DFT results

LaIr₃Si₂ (P6/mmm, No. 191) by DFT-r2SCAN → unit cell volume (Z = 1) 100.8 Å³
kyanite (Al2SiO5) (P-1) by DFT-HSE06 → unit cell volume 293.4 Å³, number of formula units Z 4
LaIr2AsSi (I4mm) by LAK → unit cell volume (Z = 2) 184.2 Å³
AlMo(OH)₆ (R3, No. 146) by r2SCAN+U+rVV10 → unit cell volume (hexagonal axes) 322.6 Å³, number of formula units Z 3